Crystal & Symmetry & Method & Energy above the convex hull [meV atom⁻¹] & Atomization energy per atom [eV atom⁻¹] & N(E$_{F}$) [per eV per atom] & Bare Sommerfeld coefficient [mJ/(mol K²)] & Crystal density [g cm⁻³] \\
\hline
Mg3CrH7 & Cmcm & r²SCAN & 44 & 2.45 & 0.05 & 1.3 & 2.17 \\
Y$_{8}$In$_{2}$Ga & C2/m, no. 12 & r²SCAN & 78 & 4.04 & 0.89 & 23.0 & 5.24 \\
Sc$_{5}$In$_{2}$ & R$\bar{3}$m, no. 166 & r²SCAN & 79 & 3.91 & 0.82 & 13.58 & 4.64 \\
Sr2Rh5Ga4 & Fmmm & r²SCAN & 38 & 4.53 & 0.47 & 12.2 & 7.71 \\